Calculated properties

Within r2SCAN, Ru₇Mo (No. 187) is found to have a resistivity at 300 K of a square wire 8 nm wide in r2SCAN, with any correction for spin-orbit coupling of 17.6 μΩ cm, a Drude lifetime of the electrons at 300 K in r2SCAN, with any correction for spin-orbit coupling of 9.8 fs, a phonon-limited resistivity at 77 K by Ziman's formula in r2SCAN, with any correction for spin-orbit coupling of 1.40 μΩ cm, a plasma energy in r2SCAN, with any correction for spin-orbit coupling of 6.19 eV, a rise of the phonon-limited resistivity with temperature at 300 K in r2SCAN, with any correction for spin-orbit coupling of 0.381 % per K and a ratio of the highest to the lowest resistivity by direction of 1.26.

rock-salt ScAs was studied in r2SCAN, where its resistivity at 300 K of a square wire 8 nm wide in r2SCAN, with any correction for spin-orbit coupling equals 68.4 μΩ cm, its Drude lifetime of the electrons at 300 K equals 40.3 fs, its phonon-limited resistivity at 77 K by Ziman's formula in r2SCAN, with any correction for spin-orbit coupling equals 1.77 μΩ cm, its plasma energy in r2SCAN equals 2.60 eV, its rise of the phonon-limited resistivity with temperature at 300 K in r2SCAN, with any correction for spin-orbit coupling equals 0.391 % per K and its ratio of the highest to the lowest resistivity by direction in r2SCAN, with any correction for spin-orbit coupling equals 1.00.